First-principles data

compound & space group & experiment & functional & shear modulus [GPa] & Young's modulus [GPa] & Poisson ratio & density [g/cm³] & hydrostatic bulk modulus [GPa] & universal anisotropy index \\
\hline
rhombohedral yttrium(III) sulfide & R$\bar{3}$c & Y2S3 (δ, P21/m): density = 3.87 g/cm³ & r2SCAN+rVV10 & 27.9 & 74.7 & 0.34 & 3.62 & 77.3 & 0.17 \\